When orthorhombic lanthanum gallate [No. 62] is calculated with r2SCAN, the unit-cell volume is 237.2 Å³, the number of atoms in the cell is 20 and the volume per atom is 11.86 Å³.

We ran PBE+D3 on CaF2-type cobalt disilicide and found that its unit-cell volume is 149.2 Å³ and its number of atoms in the cell is 12.

We ran r2SCAN+rVV10 on trigonal sodium sulphite [No. 147] and found that its unit-cell volume (12 atoms) is 151.2 Å³.

When Ge7C [Cm] is calculated with PBEsol, the unit-cell volume is 316.1 Å³, the number of atoms in the cell is 16 and the volume per atom is 19.75 Å³.

We ran PBEsol on NaLiSnTeO6 [R3] and found that its unit-cell volume (hexagonal axes, Z = 3) is 372.5 Å³ and its volume per atom is 12.42 Å³.

When MgO [Fm-3m] is calculated with PBEsol, the unit-cell volume is 74.95 Å³ and the number of atoms in the cell is 8.

When monoclinic Sn<sub>4</sub>SSe<sub>3</sub> [No. 9] is calculated with r2SCAN+rVV10 (remark: doubtful: the k-mesh, or the interpolation on it, may be too coarse), the unit-cell volume (32 atoms) is 838.9 Å³.

When tetragonal Nb<sub>3</sub>Ag<sub>2</sub> [No. 139] is calculated with PBEsol, the unit-cell volume is 172.0 Å³, the number of atoms in the cell is 10 and the volume per atom is 17.20 Å³.